Simulation summary

AsMoTe (P63/mmc) by r2SCAN+rVV10 -> magnetic moment per atom 0.0 Bohr magnetons per atom